DFT (r2SCAN) run on cubic MoCr2 [Fd-3m] (remark: metallic, and in good metals electrons carry most of the heat) finished: B/G = 4.54, longitudinal speed of sound = 6.42 km/s, transverse elastic wave velocity v_t = 2.65 km/s, v_m = 3.00 km/s, T_D = 380 K, minimum lattice thermal conductivity = 1.2 W/(m K)
r2SCAN+U run on trigonal Cr4V2O9 [P-3c1] finished: B/G = 2.46, longitudinal speed of sound = 8.36 km/s, transverse elastic wave velocity v_t = 4.29 km/s, v_m = 4.81 km/s, T_D = 667 K, minimum lattice thermal conductivity = 2.0 W/(m K)
r2SCAN+U run on orthorhombic MnCrO4 [Cmcm] finished: B/G = 1.59, longitudinal speed of sound = 5.57 km/s, transverse elastic wave velocity v_t = 3.25 km/s, v_m = 3.61 km/s, T_D = 461 K, minimum lattice thermal conductivity = 1.2 W/(m K)
r2SCAN+U+rVV10 run on triclinic Co(N2H5)2(SO4)2 [P-1] finished: B/G = 2.19, longitudinal speed of sound = 5.56 km/s, transverse elastic wave velocity v_t = 2.96 km/s, v_m = 3.31 km/s, T_D = 485 K, minimum lattice thermal conductivity = 1.5 W/(m K)